DFT results

formula  space group  method  remark  result
triclinic Zn$_{10}$S$_6$TeSe$_3$  No. 1  DFT-PBEsol  -  volume of the conventional unit cell (20 atoms) 417.7 Å³; volume per atom 20.88 Å³
orthorhombic Pd$_4$RbCs$_7$I$_{24}$  No. 42  HSEsol  -  unit cell volume 5756 Å³; number of formula units Z 4
tetragonal SnBeSb$_2$  No. 122  PET-OMAD-S (machine-learned potential)  -  volume of the unit cell (Z = 4) 439.4 Å³
trigonal BeCoNaH$_6$  No. 156  DFT (r2SCAN)  -  unit-cell volume (Z = 1) 89.19 Å³; volume per atom 9.910 Å³
hexagonal PaHCl$_2$  No. 194  r²SCAN+rVV10  -  volume of the unit cell (Z = 2) 166.2 Å³; volume per atom 20.77 Å³
Ni3AgCuIn3  Pmm2  SevenNet-0 (machine-learned potential)  doubtful: it relaxed to a cell whose proportions differ from the given one's by over 8%  volume of the unit cell 130.5 Å³; number of formula units Z 1
sulvanite Cu3NbS4  P-43m  r²SCANh  -  volume of the unit cell (8 atoms) 166.2 Å³
filled β-Mn-type Pd$_2$Mo$_3$N  -  DFT (r2SCAN)  -  volume of the conventional unit cell (24 atoms) 317.8 Å³
AgCuRhTiO4  Pm  r²SCAN+U  -  conventional cell volume 967.2 Å³; number of atoms in the cell 80
orthorhombic Ru$_7$Nb  No. 42  DFT-PBEsol  -  cell volume V (32 atoms) 440.9 Å³
hexagonal Pb$_3$Zn  No. 194  DFT (LDA)  -  conventional cell volume 208.6 Å³; number of formula units Z 2; volume per atom 26.08 Å³
hexagonal Rh$_3$Pa$_3$Th$_4$  No. 186  DFT (r2SCAN)  -  cell volume V (20 atoms) 516.6 Å³
Co6ZnGaPb4  P6/mmm  DFT-PBEsol  -  unit-cell volume (Z = 1) 201.7 Å³
tetragonal AlTiN$_2$  No. 129  DFT-PBEsol  -  cell volume (Z = 2) 70.73 Å³
rhombohedral Au$_3$Mg$_3$Ge  No. 166  DFT-PBEsol  -  conventional cell volume (hexagonal axes) 401.4 Å³; number of atoms in the cell 21
BiRhTe  P21/c  r²SCAN+rVV10  -  cell volume 290.2 Å³; number of atoms in the cell 12; volume per atom 24.18 Å³